Formula & Space group & Case & Functional & Remark & Result \\
\hline
Ba4Rh3Cu & Pmm2 & - & DFT-r2SCAN & - & cell volume per atom 30.2 Å3/atom \\
indium monotelluride & R3̄m, #166 & Sb atom occupying a Te lattice site, at the allowed chemical potentials that minimize its formation energy & r2SCAN+rVV10 with HSE06 band edges & - & formation energy in the 0 charge state with the Fermi level at the valence band maximum 0.80 eV; formation energy in the -1 charge state with the Fermi level at the valence band maximum 0.83 eV \\
TlBiTe2 & R-3m & - & revPBE+D3 & - & enthalpy of formation -0.28 eV per atom \\
Li4MnSnW2O12 & P1 & - & r2SCAN+U & - & hole effective mass along a direction 12° from [11̄0] 3.1 m0; hole effective mass along a direction 15° from [110] 8.4 m0; hole effective mass perpendicular to the ab plane 17 m0 \\
KCo₂O₄ & Pmmn, #59 & - & r2SCAN+U & - & magnetic moment per atom 0.00 μB/atom \\
A-type lanthanum oxide & - & complex formed by interstitial O and a Ge atom occupying a La lattice site & DFT-HSE06 & the host may rearrange around Ge_La–O_i(-3) & (3-/-) level relative to the valence band maximum 3.69 eV; (3-/-) level's depth below the conduction band minimum 1.62 eV \\
platinum pernitride & Pa3̄, #205 & - & DFT-HSE06 & - & theoretical bandgap energy 2.45 eV \\
CaCo₂O₄ & Pnma, #62 & interstitial Co & r2SCAN with HSE06 band edges & - & (0/+) level relative to the valence band maximum 2.11 eV; (0/+) level's depth below the conduction band minimum 1.44 eV \\
SrZrPt₂Ga₂ & P3̄m1, #164 & - & DFT-r2SCAN & - & N(EF) with SOC 0.60 per eV per atom \\
CdBe₃S₂Te₂ & Pm, #6 & - & DFT-PBEsol & - & lowest zone-center optical phonon frequency (negative if imaginary) 56.16 cm^-1; relative permittivity εr (electronic contribution, averaged over directions) 6.838; directionally averaged long-wavelength refractive index 2.615 \\
Ca₃Pd₂P₄ & C2/m, #12 & - & DFT-r2SCAN & - & second-order elastic constant C44 47.2 GPa; second-order elastic constant C55 64.0 GPa; second-order elastic constant C66 42.4 GPa; second-order elastic constant C15 -17.8 GPa; second-order elastic constant C25 -22.7 GPa; second-order elastic constant C35 -27.8 GPa \\
KV(SO₄)₂ & C2/m, #12 & - & r2SCAN+U & - & pressure coefficient of the band gap dE_g/dP 4.7 meV/GPa; theoretical hydrostatic deformation potential of the gap (dE_g/dlnV) -0.15 eV; theoretical derivative of the smallest direct gap with respect to ln V -0.12 eV; d ln M/d ln V 0.03; incompressibility K 31.4 GPa \\
Sr₂CuF₆ & Cmce, #64 & - & DFT-r2SCAN & - & nearest-neighbour Cu–F distance 1.89 Å; nearest-neighbour Sr–F distance 2.47 Å \\
Cu3SnF8 & C222 & - & r2SCAN+U & - & current spin polarization -100 % \\
ScNbPt₂Sn₂ & Pmn2₁, #31 & - & DFT-r2SCAN & - & maximum longitudinal piezoelectric stress coefficient 0.19 C/m²; maximum longitudinal piezoelectric coefficient d33* 1.3 pC/N; largest piezoelectric shear constant d 2.4 pC/N; absolute value of the hydrostatic piezoelectric modulus dh 0.1 pC/N; maximum g33 over all directions 6.5 mV m/N; maximum piezoelectric coupling k² for the thickness mode 0.1 % \\
BaCm(CO₃)₂F & R3̄m, #166 & - & DFT-r2SCAN & - & number of electrons in occupied 2p states per C atom 1.4; occupied C 2p band centre relative to the VBM -6.35 eV; number of electrons in occupied 2p states per O atom 4.8; occupied O 2p band centre relative to the VBM -3.57 eV; number of electrons in occupied 2p states per F atom 5.7; occupied F 2p band centre relative to the VBM -3.01 eV \\